Simulation summary

Task: estimate the PBEsol result for CdHgMg$_{2}$Te$_{5}$Zn (Cm) (remark: doubtful).
Answer: static dielectric constant 11.6

Task: estimate the PBEsol result for Cd4HgS5 (I-4) (remark: doubtful).
Answer: static dielectric constant 11.8

Q: What does r²SCAN give for CdMg$_{3}$S$_{2}$Te$_{3}$Zn (Cm) (-1.6% (001) biaxial strain)?
A: The static dielectric constant is 8.5.

Q: What does r²SCAN give for BiRhTe (P2$_{1}$3)?
A: The static dielectric constant is 41.4.